triclinic C16H14N4O4 in P-1 by r2SCAN+rVV10 → E_form -0.1 eV atom⁻¹
orthorhombic FeGeLiO4 in Imma by HSE → volume 10 A^3/atom
tetragonal AlMnSi in I4mm, hole-type charge carriers by r2SCAN+SOC (remark: The undoped crystal's own electrons and holes change the coefficient by 10 μV/K or more up to 10¹⁸ per cm³ at 600 K and up to 10¹⁹ at 900 K, and the second set's often at heavier doping and lower temperature too. Those values, of which some even have their sign reversed, hang on the gap, and on giving electrons and holes the same relaxation time. HSE06 gives these bands a gap of 2.00 eV) → peak thermoelectric power factor per relaxation time at 300 K 14 ×10¹⁰ W/(m K² s), peak thermoelectric power factor per relaxation time at 600 K 31 ×10¹⁰ W/(m K² s), peak thermoelectric power factor per relaxation time at 900 K 52 ×10¹⁰ W/(m K² s)
tetragonal AsGeNb in P4/nmm by GGA-PBEsol → volume 17 A^3/atom
LiCo8O16 in P1 by r2SCAN+U → NN Co–O separation 1.84 Å, NN Li–O separation 2.09 Å
tetragonal Ca2CuGe4Zn3 in P-4m2 by r²SCAN → imaginary part of the interband dielectric function at 3 eV 21, imaginary part of the interband dielectric function at 5 eV 7.7
orthorhombic As6HgSi3Zn2 in Fdd2 by r²SCAN → net magnetization 0.0 μB/atom
Li11Ni5Ge4O17F3 in P-1 by r²SCAN → calculated density 4.85 g/cm³, formation energy ΔEcp relative to the most competing phases 56 meV per atom, cohesive energy (E_coh) 4.67 eV atom⁻¹
monoclinic Co3Ir3Nb2 in Pm by r²SCAN → Nb 4d orbital occupancy per atom 4.3, centroid of the occupied Nb 4d PDOS (EF = 0) -3.22 eV, Co 3d orbital occupancy per atom 7.7, centroid of the occupied Co 3d PDOS (EF = 0) -2.33 eV, Ir 5d orbital occupancy per atom 7.9, centroid of the occupied Ir 5d PDOS (EF = 0) -3.61 eV
CoMnO4 in C2/m by r2SCAN+U+rVV10 → E_form -1.3 eV atom⁻¹
tetragonal AgBaO2 in P4/mmm by r²SCAN → average partial charge on silver by Bader partitioning 0.79 e, average partial charge on barium by Bader partitioning 1.55 e, average partial charge on oxygen by Bader partitioning -1.17 e
triclinic CrH2Li2O10P2V in P-1 by r2SCAN+U → E_above_hull 2 meV per atom, calculated density 3.27 g/cm³
monoclinic CsHO4S by r²SCAN → avg. on-site spring constant k of Cs 31 N/m, avg. on-site spring constant k of H 211 N/m, avg. on-site spring constant k of S 1258 N/m, avg. on-site spring constant k of O 393 N/m
monoclinic AuGa2Zr2 in C2/m by r²SCAN → color coordinate L* 74, CIE a* 2, CIELAB b* (+ yellow, − blue) 3, metric chroma C*ab 4
Na2Cr2As2H in I4/mmm by r²SCAN → H 1s orbital occupancy per atom 1.2, centroid of the occupied H 1s PDOS (EF = 0) -6.25 eV
tetragonal Ag3Bi4MgSr2 in P-4m2 by r2SCAN+rVV10 → unscreened Drude plasma energy 3.98 eV, smallest principal Drude plasma energy ħω_p 0.86 eV, position of the lowest plasmon resonance 11.33 eV, total solar absorptance of an opaque surface 51 %, visible light transmission (VLT) through a 10 nm film 25 %, hyperbolic window width 0.75 eV
CsRbMnF6 in F-43m by r2SCAN+U → effective density of states for holes at T = 300 K 8.1e+20 cm^-3, valence-band separation Ev1 − Ev2 within the VBM spin channel 0.00 eV, magnitude of the VBM offset between spin channels 0.39 eV
monoclinic Cu2F2H3KO8P2 in C2/m by r²SCAN → net magnetization 0.0 μB/atom
Hf2WRu5B2 in P4/mbm by r²SCAN → imaginary part of the interband dielectric function at 0.5 eV 2.1, imaginary part of the interband dielectric function at 0.75 eV 4.6, imaginary part of the interband dielectric function at 1 eV 12, imaginary part of the interband dielectric function at 1.25 eV 18, imaginary part of the interband dielectric function at 1.5 eV 27, imaginary part of the interband dielectric function at 2 eV 37
tetragonal SbTe7Y4 in P-4m2 by r2SCAN+rVV10 → Vzz(Sb) -40.4 ×10²¹ V/m², Sb-site field-gradient asymmetry parameter 0.00, magnitude of the Sb quadrupole coupling constant 531 MHz, highest zero-field quadrupole resonance frequency of the Sb nuclei 159 MHz
tetragonal Cu3PdZn4 in I4/mmm by r²SCAN → elastic modulus c11 195 GPa, elastic modulus c12 88.4 GPa, elastic modulus c13 134 GPa, elastic modulus c33 152 GPa, elastic modulus c44 95.3 GPa, elastic modulus c66 42.1 GPa
ZrSeS in P3m1, electrons by HSE06+SOC → highest power factor normalised by the relaxation time at 300 K with a Seebeck coefficient of magnitude no less than 100 microvolts per K 24 ×10¹⁰ W/(m K² s)
crystalline NbRu in contact with a-ZrO2, with 4.5 interfacial O atoms per nm² by r2SCAN with HSE06 band edges (remark: a learned potential made the glass; doubtful) → p-type Schottky barrier height 3.646 eV
tetragonal AlIn4Mg5 in P4/mmm by r²SCAN → color coordinate L* 91, CIE a* -4, CIELAB b* (+ yellow, − blue) -5, metric chroma C*ab 7
orthorhombic AgBHg2S4 in Pmn2_1 by r2SCANh → volume 21 A^3/atom
hexagonal GaSn3Zr5 in P6_3/mcm by r²SCAN → elongation of the equilibrium morphology 1.08, flatness of the minimum-surface-energy crystal shape 1, fraction of the Wulff shape covered by the predominant {hkl} family 50 %, weighted surface energy of the Wulff shape 1.54 J/m^2, E_f of a 5 nm nanoparticle -0.461 eV atom⁻¹, Wulff crystal sphericity 0.94
hexagonal CePdSn in P-62m, 119Sn Mössbauer spectrum by r²SCAN → Sn isomer shift relative to CaSnO3 or SnO2 1.83 mm/s, ΔEQ(Sn) -0.86 mm/s, Vzz(Sn) 10.4 ×10²¹ V/m², Sn-site field-gradient asymmetry parameter 0.11
tetragonal FePt3Si4Y2 in P-4m2 by PBEsol+DMFT → highest long-lived on-site d-electron moment in the paramagnetic (PM) phase 0.528 μ_B, instantaneous d-shell moment (maximum over sites) 1.811 μ_B, quasiparticle mass renormalization 1.273
monoclinic O6SrTa2 in C2/m, negative charge carriers (e⁻) by HSE06+SOC → peak thermoelectric power factor per relaxation time at 300 K 13 ×10¹⁰ W/(m K² s), peak thermoelectric power factor per relaxation time at 600 K 34 ×10¹⁰ W/(m K² s), peak thermoelectric power factor per relaxation time at 900 K 44 ×10¹⁰ W/(m K² s)
triclinic Mn8O21 in P-1 by r2SCAN+U → density-of-states mass of conduction electrons 14 m₀, 300 K effective density of conduction-band states NC 1.3e+21 cm^-3, energy distance to the next-lowest conduction band with the same spin orientation 0.06 eV, hole effective mass 3.7 m₀, DOS effective mass m*_DOS (holes) 4.9 m₀, effective density of states for holes at T = 300 K 2.7e+20 cm^-3
SrFePuN3 in P21/m by HSE → calculated energy band gap 2.0 eV
Mg2IrAl3 in R-3m by r²SCAN → E_form -0.4 eV atom⁻¹